First-principles data

At the DFT-PBEsol level, monoclinic B2In3N5 (C2/m, monoclinic) shows a volume of the unit cell of 235.9 Å³ and a number of atoms in the cell of 20.